Simulation summary

## Co3PtAl4 (P4/mmm)
r2SCAN meta-GGA results
spectral width of the hyperbolic regime: 0.00 eV
interband ε2 averaged over 800–2500 nm: 20

## DyTmCu2O4 (P-3m1)
HSE06 hybrid DFT results
remark: 4f levels left out
theoretical bandgap: 3.96 eV